Calculated properties

Al4SbAs3 (P-43m), Mn on Al's site / r²SCAN+rVV10 with HSE06 band edges / emission width at 300 K (electron capture at charge 0): 0.23 eV
rhombohedral CsTmS2 (R-3m, #166), missing Tm atom / r²SCAN+rVV10 with HSE06 band edges (remark: further charges may be stable) / emission width at 300 K (electron capture at charge -2): 0.39 eV
triclinic YPSe3S (P-1, #2), Se-site Br, Wyckoff 2i, at 0.43 0.26 0.38 in direct coordinates / r²SCAN+rVV10 with HSE06 band edges / emission width at 300 K (hole capture at charge 0): 0.43 eV
CdZn3Te4 (P-43m), Te on Cd's site / r²SCAN+rVV10 with HSE06 band edges (remark: further charges may be stable) / emission width at 300 K (hole capture at charge -2): 0.31 eV
orthorhombic La3SbS6 (Cmc21, #36), Sb antisite on the La site, Wyckoff position 8b at (0.19, 0.4, 0.08) / r²SCAN+rVV10 with HSE06 band edges (remark: further charges may be stable) / emission width at 300 K (electron capture at charge +1): 0.36 eV
magnesia, Ni at an interstitial site / DD-RSH-CAM / emission width at 300 K (electron capture at charge +2): 0.88 eV
tetragonal Nb2Ir2GaSb (I-42d, #122), missing Nb atom / r²SCAN with HSE06 band edges / emission width at 300 K (hole capture at charge 0): 0.21 eV
rhombohedral YOF (R-3m), interstitial Mo / r²SCAN with HSE06 band edges (remark: further charges may be stable) / emission width at 300 K (hole capture at charge +1): 0.67 eV
quartz (silicon dioxide) (P3221, #154), Si-site Pb / r²SCAN with HSE06 band edges / emission width at 300 K (hole capture at charge -1): 0.78 eV
triclinic Ca2TiSnSi2O10 (P-1, #2), H at an interstitial site / r²SCAN with HSE06 band edges (remark: further charges may be stable) / emission width at 300 K (hole capture at charge 0): 0.72 eV
orthorhombic SrLaGa3O7 (Cmm2, #35), missing Ga atom, 4e (0, 0.36, 0.54) / r²SCAN with HSE06 band edges / emission width at 300 K (hole capture at charge -3): 0.55 eV
tetragonal magnesium germanium nitride (I-42d, #122), Mg antisite on the Ge site / r²SCAN with HSE06 band edges (remark: further charges may be stable) / emission width at 300 K (electron capture at charge -1): 0.50 eV
monoclinic bismuth orthoborate (P21/c, #14), B-site Be / r²SCAN with HSE06 band edges (remark: further charges may be stable) / emission width at 300 K (electron capture at charge 0): 0.72 eV
orthorhombic calcium orthostannate (Pbam, #55), interstitial Sn / HSE06 hybrid DFT (remark: further charges may be stable) / emission width at 300 K (hole capture at charge +3): 0.80 eV
Al2MoO6 (P42/mnm), O vacancy, site 8j at 0.3 0.3 0.33 / r²SCAN with HSE06 band edges (remark: further charges may be stable) / emission width at 300 K (hole capture at charge +1): 0.68 eV
monoclinic SrSn(PO4)2 (C2/c, #15), O-site N, crystallographic site 8f, atomic coordinates (0.16, 0.46, 0.4) / r²SCAN with HSE06 band edges / emission width at 300 K (electron capture at charge 0): 0.81 eV